DFT results

K2Cu2Br5 (potassium copper bromide) (Ima2, no. 46); r2SCAN+rVV10; distance to the convex hull: 20 meV/atom; atomization energy per atom: 3.03 eV per atom; electronic density of states at the Fermi level N(EF): 0.38 per eV per atom; unrenormalized Sommerfeld coefficient γ0: 8.01 mJ/(mol K²); ρ_calc: 3.89 g/cm^3
MgScO(BO3) (Pnma); r2SCAN meta-GGA; S_vib at 50 K: 2.8 J/(mol K); S_vib at 100 K: 16.8 J/(mol K); S_vib at 200 K: 58.8 J/(mol K); S_vib at 298 K: 98.7 J/(mol K); S_vib at 600 K: 193.2 J/(mol K); S_vib at 1000 K: 274.4 J/(mol K)
NiSbSn (R-3m, no. 166), -1.5% biaxial strain in the (0001) plane, other dimensions held; PBEsol+DMFT; Sommerfeld coefficient γ: 4.008 mJ/(mol K²)
ZrRuGa (P-62m); r2SCAN meta-GGA; distance to the convex hull: 64 meV/atom; atomization energy per atom: 5.59 eV per atom; electronic density of states at the Fermi level N(EF): 0.72 per eV per atom; unrenormalized Sommerfeld coefficient γ0: 5.10 mJ/(mol K²); ρ_calc: 8.64 g/cm^3
Hf3Zr2Ge3 (hafnium zirconium germanide) (P63/mcm, no. 193); r2SCAN meta-GGA; distance to the convex hull: 27 meV/atom; atomization energy per atom: 6.04 eV per atom; electronic density of states at the Fermi level N(EF): 0.41 per eV per atom; unrenormalized Sommerfeld coefficient γ0: 7.60 mJ/(mol K²); ρ_calc: 10.06 g/cm^3; spin-orbit-corrected formation energy per atom: -0.781 eV per atom
Mg2Co3In (Cmmm), on the lattice of Mg2Rh3In; PBEsol+DMFT; Sommerfeld coefficient γ: 31.296 mJ/(mol K²)
Y2Ru5InSi2 (yttrium ruthenium indium silicide) (P4/mbm, no. 127); r2SCAN meta-GGA; distance to the convex hull: 2 meV/atom; atomization energy per atom: 5.77 eV per atom; electronic density of states at the Fermi level N(EF): 0.54 per eV per atom; unrenormalized Sommerfeld coefficient γ0: 12.6 mJ/(mol K²); ρ_calc: 8.61 g/cm^3
Ba-Pd-Au-In compound Ba2PdAu3In4 (P-4m2, no. 115); r2SCAN meta-GGA; distance to the convex hull: 10 meV/atom; atomization energy per atom: 3.46 eV per atom; electronic density of states at the Fermi level N(EF): 0.53 per eV per atom; unrenormalized Sommerfeld coefficient γ0: 12.4 mJ/(mol K²); ρ_calc: 9.15 g/cm^3; spin-orbit-corrected formation energy per atom: -0.669 eV per atom
lithium carbide (Li2C2) (Immm, no. 71); r2SCAN+rVV10, quasi-harmonic to first order, at constant pressure, with the electrons' part, if any; r2SCAN-calculated heat capacity Cp at 300 K: 77.2 J/(mol K) [measured: heat capacity 17 cal/(mol K)]
MnIn2Cr2S6 (manganese indium chromium sulfide) (C2/m, no. 12); r2SCAN meta-GGA; CV,m at 50 K: 64 J/(mol K); CV,m at 100 K: 157 J/(mol K); CV,m at 200 K: 233 J/(mol K); CV,m at 298 K: 254 J/(mol K); CV,m at 600 K: 270 J/(mol K); CV,m at 1000 K: 273 J/(mol K)
Ti2CoIr2CuAl2 (P-4m2, no. 115); r2SCAN meta-GGA; distance to the convex hull: 4 meV/atom; atomization energy per atom: 5.74 eV per atom; electronic density of states at the Fermi level N(EF): 0.55 per eV per atom; unrenormalized Sommerfeld coefficient γ0: 10.40 mJ/(mol K²); ρ_calc: 9.95 g/cm^3; spin-orbit-corrected formation energy per atom: -0.804 eV per atom
olivine MgFeSiO4; r2SCAN+U; CV,m at 50 K: 10.5 J/(mol K); CV,m at 100 K: 42.0 J/(mol K); CV,m at 200 K: 93.1 J/(mol K); CV,m at 298 K: 121.8 J/(mol K); CV,m at 600 K: 156.1 J/(mol K); CV,m at 1000 K: 167.3 J/(mol K)
Ag2VO2(AsO4) (P-1); r2SCAN meta-GGA; S_vib at 50 K: 43 J/(mol K); S_vib at 100 K: 96 J/(mol K); S_vib at 200 K: 185 J/(mol K); S_vib at 298 K: 255 J/(mol K); S_vib at 600 K: 403 J/(mol K); S_vib at 1000 K: 524 J/(mol K)
TiCo4Cu3 (I4/mmm), on the lattice of TiCo4Al3; PBEsol+DMFT; Sommerfeld coefficient γ: 77.752 mJ/(mol K²)
Co-Pd compound Co3Pd (Pmmn, no. 59); PBEsol+DMFT; Sommerfeld coefficient γ: 103.80 mJ/(mol K²)
La2YSnC (P4/mmm); r2SCAN meta-GGA; distance to the convex hull: 37 meV/atom; atomization energy per atom: 5.21 eV per atom; electronic density of states at the Fermi level N(EF): 0.49 per eV per atom; unrenormalized Sommerfeld coefficient γ0: 5.80 mJ/(mol K²); ρ_calc: 6.14 g/cm^3; spin-orbit-corrected formation energy per atom: -0.636 eV per atom